Simulation summary

## Ge3 Pr1 Rh1 [#107]
DFT (r2SCAN) results
stiffness coefficient c11: 179 GPa
stiffness coefficient c12: 68.4 GPa
stiffness coefficient c13: 74.5 GPa
stiffness coefficient c33: 173 GPa
stiffness coefficient c44: 45.5 GPa
stiffness coefficient c66: 47.6 GPa